First-principles data

We ran HSE06 on pyrite-type MgTe2 and found that its net magnetic moment μ is 0.00 μB/atom.
When Tl2BeSiS4 (C2) is calculated with r²SCAN, the net magnetic moment μ is 0.00 μB/atom.
We ran r2SCAN+U on NiCoO3 (P-1) and found that its net magnetic moment μ is 0.00 μB/atom.
We ran r²SCAN on In3Ni12Zr (P4/mmm, #123) and found that its net magnetic moment μ is 0.15 μB/atom.
When Sn2HfMg2Se8 (C2/m, #12) is calculated with r2SCAN+rVV10, the net magnetic moment μ is 0.00 μB/atom.
We ran r²SCAN on UPdSe3 (Pnma, #62) and found that its net magnetic moment μ is 0.40 μB/atom.
When Ti3Pd2Zn (P4mm) is calculated with r²SCAN, the net magnetic moment μ is 0.17 μB/atom.
We ran r²SCAN on Co9NbSc2 (R-3m, #166) and found that its net magnetic moment μ is 1.01 μB/atom.
We ran r2SCAN+U on SnCrF4 (C2/c, #15) and found that its net magnetic moment μ is 0.67 μB/atom.
We ran r²SCAN on BeB2O4 (Pmn21) and found that its net magnetic moment μ is 0.00 μB/atom.
When Zr3AlSi2Se3 (P-4m2, #115) is calculated with r²SCAN, the net magnetic moment μ is 0.00 μB/atom.
When Zn2As2O7 (C2/c, #15) is calculated with r²SCAN, the net magnetic moment μ is 0.00 μB/atom.
When AlGa2MnS6 (C2/c, #15) is calculated with r²SCAN, the net magnetic moment μ is 0.00 μB/atom.
When Pu2AsO2 (P-3m1, #164) is calculated with r²SCAN, the net magnetic moment μ is 0.00 μB/atom.
When RuCeBa3O6 (R-3c, #167) is calculated with r²SCAN, the net magnetic moment μ is 0.00 μB/atom.
When PuFeSr2O6 (P2_1/c, #14) is calculated with r2SCAN+U, the net magnetic moment μ is 0.80 μB/atom.
We ran r²SCAN on In2AgSr3Ba3 (P-62m, #189) and found that its net magnetic moment μ is 0.15 μB/atom.
When Bi4Sc5Te (I4/m, #87) is calculated with r2SCAN+rVV10, the net magnetic moment μ is 0.00 μB/atom.
We ran r2SCAN+U on Fe2MgCuBa2F14 (C2/c, #15) and found that its net magnetic moment μ is 0.45 μB/atom.
We ran r²SCAN on AgRhTe4 (P21/c) and found that its net magnetic moment μ is 0.00 μB/atom.
We ran r2SCAN+D3(BJ) on C14H10Cl4FeO2S7 (P-1, #2) (at 4 GPa) and found that its net magnetic moment μ is 0.13 μB/atom.
When NiPdPtFe5 (Amm2, #38) (under biaxial strain of +1% in the (001) plane) is calculated with r²SCAN, the net magnetic moment μ is 2.00 μB/atom.
We ran r2SCAN+rVV10 on Ba2Cu2Ga (R-3m) and found that its net magnetic moment μ is 0.08 μB/atom.
When Cs4NpF10 (I4/m) is calculated with r²SCAN, the net magnetic moment μ is 0.00 μB/atom.